Calculated properties

| crystal | symmetry | functional | result |
|---|---|---|---|
| Mg-Hf-Ga compound MgHfGa | No. 194 | DFT (r2SCAN) | main component Vzz of the EFG tensor at Mg 1.40 ×10²¹ V/m²; Mg quadrupolar asymmetry parameter ηQ 0.00; modulus of the magnesium nuclear quadrupole coupling e²Qq/h 6.76 MHz; Mg NQR frequency ν_NQR (highest line) 2.03 MHz; main component Vzz of the EFG tensor at Hf -32.4 ×10²¹ V/m²; Hf quadrupolar asymmetry parameter ηQ 0.00 |
| Sc-Zr compound ScZr5 | No. 189 | DFT (r2SCAN) | shear modulus of elasticity 46.4 GPa; E 118 GPa; Poisson's ratio 0.28; calculated density 5.89 g/cm^3; bulk modulus −V(∂P/∂V) 88.1 GPa; universal anisotropy 0.07 |